| Formula | Space group | Case | Theory | Result |
|---|---|---|---|---|
| monobasic potassium phosphate (KH2PO4) | P21/c, #14 | - | DFT (r2SCAN) | stiffness matrix element C46 2.4 GPa |
| Sr2Ca2Sb2S | I4/mmm, #139 | - | TPSSh | volume 33.2 Å³/atom |
| K2ScIO6 | R-3m | - | hybrid DFT (HSE06) | theoretical bandgap 3.90 eV |
| SiC | P-6m2 | -3% uniaxial strain along [0001], other dimensions held | r2SCAN+rVV10 | mean nearest-neighbor separation 1.778 angstrom; distance from silicon to the closest atom in its first coordination shell 1.778 angstrom; longest center-to-vertex distance in the Si coordination polyhedron 1.778 angstrom |